Calculated properties

With r2SCAN+rVV10, we obtain for Mg2CdZn2Se5 (space group Imm2) a net moment of 0.00 μB/formula unit.
Calculations on AgCu2TaTe2Se2 (space group #35) with r²SCAN yield a net moment of 0.00 μB/formula unit.
With r²SCAN, we obtain for CaZrNi2As2 (space group #164) a net moment of 0.00 μB/formula unit.
Calculations on Ba2LaIrO6 (space group #148) with revPBE yield a net moment of 2.00 μB/formula unit.